compound; space group; theory; specific surface energy [J m-2]
Mg6Ga2N(100) surface; #123; r2SCAN meta-GGA; 0.9